* I41md TaAs(101) on P-31m InSiTe3(0001): r2SCAN+rVV10 minimum atom–atom distance between film and substrate 2.71 Å, interface dipole potential step ΔV -0.17 eV
* B2 AuTm: r2SCAN Tm 5d orbital occupancy per atom 2.2, occupied Tm 5d band center relative to the Fermi level -2.88 eV, Au 5d orbital occupancy per atom 9.5, occupied Au 5d band center relative to the Fermi level -5.21 eV
* ZnSrPF in P4/nmm, #129, F-on-P antisite defect (F_P), at the allowed chemical potentials that minimize its formation energy: r2SCAN with HSE06 band edges (remark: further charges may be stable) defect formation energy E^f for a mid-gap Fermi level 1.83 eV
* Cd3CaTl4F12 in Im-3m, #229: r2SCAN F 2p orbital occupancy per atom 5.7, barycentre of the filled part of the F 2p band referenced to the valence band edge Ev -2.11 eV
* InAgAuY in F-43m, #216: revTPSS electronic density of states near the Fermi level (within about 0.2 eV) 0.355 states/eV per atom, average Fermi velocity 7.480 10⁵ m/s
* lithium metagermanate (Li2GeO3) in Cmc21, #36: r2SCAN (remark: signs depend on the cell's orientation) Pockels tensor component r33 (electronic part) 0.23 pm/V, Pockels tensor component r42 (electronic part) -0.09 pm/V, Pockels tensor component r13 (electronic part) 0.20 pm/V, Pockels tensor component r23 (electronic part) -0.09 pm/V, Pockels tensor component r51 (electronic part) 0.19 pm/V
* LiPuClF4 in C2/m: HSE06 calculated minimum direct band gap 2.85 eV
* GaGeMoO6 in P42nm, #102: r2SCAN+U B0 247 GPa
* Mo4W3Ta in Immm, #71: r2SCAN N(EF) 0.43 per eV per atom
* La2SbO5F in P21/c, #14: r2SCAN hole effective mass along the b axis 4.1 m0, valence-band hole effective mass at an angle of 7° to the reciprocal axis c* 5.6 m0, mh at 7° to [100] 14 m0
* LaBa3O4 in I4/mmm, #139: r2SCAN position of the reflectivity dip 660 nm, reflectance at the dip 1 %
* K6SbF12 in R-3, #148: r2SCAN V/N 21 Å³/atom
* face-centered cubic Al(111) on tetragonal La2Pd2O5(110): r2SCAN+rVV10 with HSE06 band edges (remark: this method failed a lab check: a barrier's change between two metals on one substrate) n-type SBH 0.758 eV, p-type SBH 2.10 eV
* Pt2ScYMg in I-4m2, #119, biaxial ε∥ = +1%, (001) plane: HSE06 frequency of the lowest Γ-point optical mode (negative values denote imaginary frequencies) 53.95 1/cm
* Li2SeO4·H2O in P21, #4: r2SCAN Froehlich coupling parameter of the electron polaron 2.99, electron polaron stabilization energy 186 meV, polaron effective mass m*p (electron) 1.3 m0, hole Fröhlich parameter αh 15.6, ⟨ħω_LO⟩ 60 meV
* FeCoB2 in Pmc21: PBEsol+DMFT at 600 K with a fixed double counting magnetic-ion contribution to the states at the poorer edge of the DMFT gap (0 if there is no gap or a wide band sets it) 0.00 %, average long-lived magnetic moment of the Fe atoms from DMFT 0.74 μB